Simulation summary

When AgAuSe4 in P2/c (at 600 K) is calculated with DFT (r2SCAN), the lattice thermal conductivity within one 100 nm grain (a) is 0.62 W/(m K), the lattice thermal conductivity within one 100 nm grain (b) is 0.32 W/(m K) and the lattice thermal conductivity within one 100 nm grain (c) is 0.81 W/(m K). When orthorhombic Zn$_{3}$Sn$_{2}$O$_{7}$ in Cmc2$_{1}$ (T/K = 600) is calculated with DFT (r2SCAN), the lattice thermal conductivity within one 100 nm grain (a) is 2.2 W/(m K), the lattice thermal conductivity within one 100 nm grain (b) is 2.6 W/(m K) and the lattice thermal conductivity within one 100 nm grain (c) is 2.7 W/(m K). We ran r2SCAN+rVV10 on monoclinic Rb$_{2}$Nb$_{3}$Cl$_{9}$ in C2/m (T/K = 300) and found that its lattice thermal conductivity within one 100 nm grain (a) is 0.49 W/(m K), its lattice thermal conductivity within one 100 nm grain (b) is 0.28 W/(m K) and its lattice thermal conductivity within one 100 nm grain (c) is 0.40 W/(m K). When rhombohedral GaS in R3m (T/K = 600) is calculated with r2SCAN+rVV10, the lattice thermal conductivity within one 100 nm grain (a) is 10 W/(m K), the lattice thermal conductivity within one 100 nm grain (b) is 10 W/(m K) and the lattice thermal conductivity within one 100 nm grain (c) is 0.64 W/(m K). When α-Sr$_{3}$(PO$_{4}$)$_{2}$ in R$\bar{3}$m (T/K = 300) is calculated with DFT (r2SCAN), the lattice thermal conductivity within one 100 nm grain (c) is 1.8 W/(m K). When rhombohedral RhF$_{3}$ in R$\bar{3}$c (T/K = 600) is calculated with DFT (r2SCAN), the lattice thermal conductivity within one 100 nm grain (a) is 7.2 W/(m K), the lattice thermal conductivity within one 100 nm grain (b) is 7.2 W/(m K) and the lattice thermal conductivity within one 100 nm grain (c) is 11 W/(m K). We ran DFT (r2SCAN) on La3Ga3Al2SnO14 in P321 (at 300 K) and found that its lattice thermal conductivity within one 100 nm grain (a) is 1.1 W/(m K), its lattice thermal conductivity within one 100 nm grain (b) is 1.1 W/(m K) and its lattice thermal conductivity within one 100 nm grain (c) is 1.8 W/(m K). We ran DFT (r2SCAN) on monoclinic K$_{2}$MoO$_{2}$(P$_{2}$O$_{7}$) in C2/c (T/K = 300) and found that its lattice thermal conductivity within one 100 nm grain (a) is 0.59 W/(m K), its lattice thermal conductivity within one 100 nm grain (b) is 0.54 W/(m K) and its lattice thermal conductivity within one 100 nm grain (c) is 1.1 W/(m K). When tetragonal Al$_{2}$TeSe$_{4}$ in I4/m (T/K = 300) is calculated with r2SCAN+rVV10, the lattice thermal conductivity within one 100 nm grain (a) is 2.6 W/(m K), the lattice thermal conductivity within one 100 nm grain (b) is 2.6 W/(m K) and the lattice thermal conductivity within one 100 nm grain (c) is 3.8 W/(m K). We ran DFT (r2SCAN) on trigonal Cu$_{2}$ScAlO$_{4}$ in P$\bar{3}$m1 (T/K = 300) and found that its lattice thermal conductivity within one 100 nm grain (a) is 10 W/(m K), its lattice thermal conductivity within one 100 nm grain (b) is 10 W/(m K) and its lattice thermal conductivity within one 100 nm grain (c) is 13 W/(m K). We ran DFT (r2SCAN) on Ge(SeO3)2 in P21/c (at 600 K) and found that its lattice thermal conductivity within one 100 nm grain (a) is 5.0 W/(m K), its lattice thermal conductivity within one 100 nm grain (b) is 2.4 W/(m K) and its lattice thermal conductivity within one 100 nm grain (c) is 3.8 W/(m K). When monoclinic Ca$_{2}$CrSbO$_{6}$ in P2$_{1}$/m (T/K = 300) is calculated with r2SCAN+U, the lattice thermal conductivity within one 100 nm grain (a) is 4.3 W/(m K), the lattice thermal conductivity within one 100 nm grain (b) is 5.6 W/(m K) and the lattice thermal conductivity within one 100 nm grain (c) is 4.5 W/(m K). When CaGaB3O7 in Cmme (at 300 K) is calculated with DFT (r2SCAN), the lattice thermal conductivity within one 100 nm grain (a) is 5.8 W/(m K), the lattice thermal conductivity within one 100 nm grain (b) is 7.1 W/(m K) and the lattice thermal conductivity within one 100 nm grain (c) is 4.9 W/(m K). We ran DFT (r2SCAN) on monoclinic Y$_{5}$ScN$_{6}$ in C2/m (T/K = 300) and found that its lattice thermal conductivity within one 100 nm grain (a) is 5.4 W/(m K), its lattice thermal conductivity within one 100 nm grain (b) is 5.2 W/(m K) and its lattice thermal conductivity within one 100 nm grain (c) is 5.4 W/(m K). We ran DFT (r2SCAN) on orthorhombic Ba$_{3}$Al$_{2}$F$_{12}$ in Pnnm (T/K = 300) and found that its lattice thermal conductivity within one 100 nm grain (a) is 0.79 W/(m K), its lattice thermal conductivity within one 100 nm grain (b) is 0.78 W/(m K) and its lattice thermal conductivity within one 100 nm grain (c) is 1.1 W/(m K). When triclinic AgBiP$_{2}$S$_{6}$ in P$\bar{1}$ (T/K = 300) is calculated with r2SCAN+rVV10, the lattice thermal conductivity within one 100 nm grain (a) is 0.67 W/(m K), the lattice thermal conductivity within one 100 nm grain (b) is 0.50 W/(m K) and the lattice thermal conductivity within one 100 nm grain (c) is 0.64 W/(m K). We ran r2SCAN+rVV10 on orthorhombic SrCaMgAsP in Cmc2$_{1}$ (T/K = 600) and found that its lattice thermal conductivity within one 100 nm grain (a) is 1.9 W/(m K), its lattice thermal conductivity within one 100 nm grain (b) is 1.1 W/(m K) and its lattice thermal conductivity within one 100 nm grain (c) is 1.2 W/(m K). We ran DFT (r2SCAN) on tetragonal Li$_{2}$SrSnS$_{4}$ in I$\bar{4}$2m (T/K = 300) and found that its lattice thermal conductivity within one 100 nm grain (a) is 2.1 W/(m K), its lattice thermal conductivity within one 100 nm grain (b) is 2.1 W/(m K) and its lattice thermal conductivity within one 100 nm grain (c) is 1.6 W/(m K). We ran r2SCAN+rVV10 on orthorhombic Ba$_{2}$MnZrSe$_{5}$ in Cmc2$_{1}$ (T/K = 600) and found that its lattice thermal conductivity within one 100 nm grain (a) is 1.0 W/(m K), its lattice thermal conductivity within one 100 nm grain (b) is 0.45 W/(m K) and its lattice thermal conductivity within one 100 nm grain (c) is 0.47 W/(m K). We ran DFT (r2SCAN) on hexagonal La$_{2}$O$_{2}$Te in P6$_{3}$/mmc (T/K = 600) and found that its lattice thermal conductivity within one 100 nm grain (a) is 2.6 W/(m K), its lattice thermal conductivity within one 100 nm grain (b) is 2.6 W/(m K) and its lattice thermal conductivity within one 100 nm grain (c) is 2.8 W/(m K). We ran DFT (r2SCAN) on monoclinic Cu$_{2}$MgSiSe$_{3}$S in Cm (T/K = 600) and found that its lattice thermal conductivity within one 100 nm grain (a) is 1.5 W/(m K), its lattice thermal conductivity within one 100 nm grain (b) is 1.3 W/(m K) and its lattice thermal conductivity within one 100 nm grain (c) is 1.3 W/(m K). We ran DFT (r2SCAN) on trigonal Pd$_{2}$ZrO$_{6}$ in P$\bar{3}$1m (T/K = 600) and found that its lattice thermal conductivity within one 100 nm grain (a) is 8.3 W/(m K), its lattice thermal conductivity within one 100 nm grain (b) is 8.3 W/(m K) and its lattice thermal conductivity within one 100 nm grain (c) is 5.9 W/(m K). When orthorhombic CsPd$_{2}$F$_{5}$ in Imma (T/K = 300) is calculated with DFT (r2SCAN), the lattice thermal conductivity within one 100 nm grain (a) is 0.71 W/(m K), the lattice thermal conductivity within one 100 nm grain (b) is 1.6 W/(m K) and the lattice thermal conductivity within one 100 nm grain (c) is 1.1 W/(m K). When La2CoInO6 in P21/c (at 300 K) is calculated with r2SCAN+U, the lattice thermal conductivity within one 100 nm grain (a) is 3.0 W/(m K), the lattice thermal conductivity within one 100 nm grain (b) is 2.7 W/(m K) and the lattice thermal conductivity within one 100 nm grain (c) is 3.0 W/(m K).